K3CeY2Se6 (C2/m) was studied in r²SCAN+rVV10, where its ω_max equals 222 cm⁻¹, its highest Γ-point LO phonon wavenumber equals 221 cm⁻¹, its phonon band centre equals 128 cm⁻¹, its Debye temperature θD from the average phonon frequency equals 245 K, its widest phononic band gap equals 0 cm⁻¹ and its vibrational energy at 0 K equals 23.8 meV per atom. K2Ba2NpO6 (C2/m) was studied in r2SCAN, where its valence-band separation Ev1 − Ev2 within the VBM spin channel equals 0.86 eV and its magnitude of the VBM offset between spin channels equals 0.82 eV.